r2SCAN + spin-orbit coupling predicts that p-type carriers in monoclinic Y4Al2O9 (remark: The holes are so heavy that they may hop rather than move in bands, which the calculation assumes) has a S at carrier concentration 1e+18 cm⁻³ and T = 600 K of 830 μV/K, a S at carrier concentration 1e+19 cm⁻³ and T = 600 K of 632 μV/K, a S at carrier concentration 1e+20 cm⁻³ and T = 600 K of 434 μV/K and a S at carrier concentration 1e+21 cm⁻³ and T = 600 K of 234 μV/K.

r2SCAN + spin-orbit coupling predicts that p-type carriers in CaSnS2 [P21/m] (remark: The undoped crystal's own electrons and holes change the coefficient by 10 μV/K or more up to 10¹⁸ per cm³ at 900 K, and the second set's often at heavier doping and lower temperature too. Those values hang on the gap, and on giving electrons and holes the same relaxation time. r2SCAN usually makes a gap too narrow. HSE06 gives these bands a gap of 0.81 eV) has a S at carrier concentration 1e+18 cm⁻³ and T = 600 K of 432 μV/K, a S at carrier concentration 1e+19 cm⁻³ and T = 600 K of 237 μV/K and a S at carrier concentration 1e+20 cm⁻³ and T = 600 K of 71 μV/K.

r2SCAN + spin-orbit coupling gives p-type carriers in Al2SiO [I-42d] (remark: The undoped crystal's own electrons and holes change the coefficient by 10 μV/K or more up to 10²⁰ per cm³ at 300 K, up to 10²¹ at 600 K and up to 10²¹ at 900 K, and the second set's often at heavier doping and lower temperature too. Those values hang on the overlap, and on giving electrons and holes the same relaxation time. r2SCAN can close a real gap. HSE06 gives these bands no gap) a S at carrier concentration 1e+18 cm⁻³ and T = 600 K of 26 μV/K, a S at carrier concentration 1e+19 cm⁻³ and T = 600 K of 27 μV/K, a S at carrier concentration 1e+20 cm⁻³ and T = 600 K of 35 μV/K and a S at carrier concentration 1e+21 cm⁻³ and T = 600 K of 48 μV/K.

HSE06 + spin-orbit coupling gives p-type carriers in SnO [Pbcm] a S at carrier concentration 1e+18 cm⁻³ and T = 600 K of 754 μV/K, a S at carrier concentration 1e+19 cm⁻³ and T = 600 K of 556 μV/K, a S at carrier concentration 1e+20 cm⁻³ and T = 600 K of 358 μV/K and a S at carrier concentration 1e+21 cm⁻³ and T = 600 K of 165 μV/K.

HSE06 + spin-orbit coupling gives conduction electrons in Bi3O3(AsO4) [R3m] a S at carrier concentration 1e+18 cm⁻³ and T = 600 K of -693 μV/K, a S at carrier concentration 1e+19 cm⁻³ and T = 600 K of -495 μV/K, a S at carrier concentration 1e+20 cm⁻³ and T = 600 K of -298 μV/K and a S at carrier concentration 1e+21 cm⁻³ and T = 600 K of -110 μV/K.

HSE06 + spin-orbit coupling predicts that conduction electrons in BaAg2GeSe4 [I222] has a S at carrier concentration 1e+18 cm⁻³ and T = 600 K of -502 μV/K, a S at carrier concentration 1e+19 cm⁻³ and T = 600 K of -307 μV/K, a S at carrier concentration 1e+20 cm⁻³ and T = 600 K of -135 μV/K and a S at carrier concentration 1e+21 cm⁻³ and T = 600 K of -58 μV/K.

HSE06 + spin-orbit coupling gives p-type carriers in Sr-celsian (SrAl2Si2O8) [C2/c] (remark: The holes are so heavy that they may hop rather than move in bands, which the calculation assumes) a S at carrier concentration 1e+18 cm⁻³ and T = 600 K of 777 μV/K, a S at carrier concentration 1e+19 cm⁻³ and T = 600 K of 579 μV/K, a S at carrier concentration 1e+20 cm⁻³ and T = 600 K of 380 μV/K and a S at carrier concentration 1e+21 cm⁻³ and T = 600 K of 180 μV/K.

r2SCAN + spin-orbit coupling predicts that p-type carriers in TaSiAs [P4/nmm] (remark: The undoped crystal's own electrons and holes change the coefficient by 10 μV/K or more up to 10²¹ per cm³ at 300 K, up to 10²¹ at 600 K and up to 10²¹ at 900 K, and the second set's often at heavier doping and lower temperature too. Those values hang on the overlap, and on giving electrons and holes the same relaxation time. r2SCAN can close a real gap. HSE06 gives these bands no gap) has a S at carrier concentration 1e+18 cm⁻³ and T = 600 K of 0 μV/K, a S at carrier concentration 1e+19 cm⁻³ and T = 600 K of 0 μV/K, a S at carrier concentration 1e+20 cm⁻³ and T = 600 K of 2 μV/K and a S at carrier concentration 1e+21 cm⁻³ and T = 600 K of 16 μV/K.

r2SCAN + spin-orbit coupling gives p-type carriers in Zr2NiRuBi2 [I-42d] (remark: The undoped crystal's own electrons and holes change the coefficient by 10 μV/K or more up to 10¹⁸ per cm³ at 600 K and up to 10¹⁹ at 900 K, and the second set's often at heavier doping and lower temperature too. Those values, of which some even have their sign reversed, hang on the gap, and on giving electrons and holes the same relaxation time. HSE06 gives these bands a gap of 0.67 eV) a S at carrier concentration 1e+18 cm⁻³ and T = 600 K of 397 μV/K, a S at carrier concentration 1e+19 cm⁻³ and T = 600 K of 434 μV/K, a S at carrier concentration 1e+20 cm⁻³ and T = 600 K of 264 μV/K and a S at carrier concentration 1e+21 cm⁻³ and T = 600 K of 146 μV/K.

r2SCAN + spin-orbit coupling predicts that holes in Sr2TiO3F2 [P4/nmm] has a S at carrier concentration 1e+18 cm⁻³ and T = 600 K of 655 μV/K, a S at carrier concentration 1e+19 cm⁻³ and T = 600 K of 456 μV/K, a S at carrier concentration 1e+20 cm⁻³ and T = 600 K of 258 μV/K and a S at carrier concentration 1e+21 cm⁻³ and T = 600 K of 73 μV/K.

HSE06 + spin-orbit coupling gives conduction electrons in SrIr2Ge2 [I4/mmm] a S at carrier concentration 1e+18 cm⁻³ and T = 600 K of -1 μV/K, a S at carrier concentration 1e+19 cm⁻³ and T = 600 K of -1 μV/K, a S at carrier concentration 1e+20 cm⁻³ and T = 600 K of -1 μV/K and a S at carrier concentration 1e+21 cm⁻³ and T = 600 K of -1 μV/K.

HSE06 + spin-orbit coupling predicts that p-type carriers in CaBi2O6 [P42/mnm] has a S at carrier concentration 1e+18 cm⁻³ and T = 600 K of 691 μV/K, a S at carrier concentration 1e+19 cm⁻³ and T = 600 K of 493 μV/K, a S at carrier concentration 1e+20 cm⁻³ and T = 600 K of 298 μV/K and a S at carrier concentration 1e+21 cm⁻³ and T = 600 K of 124 μV/K.